First-principles data

Q: What does r2SCAN+U give for Sr2ZrVO6 [P21/c]?
A: The effective density of states in the valence band at room temperature is 6.2e+20 per cm³, the spacing between the uppermost valence band and the next one of like spin is 0.00 eV and the energy spacing ΔE between the α- and β-spin valence-band tops is 1.40 eV.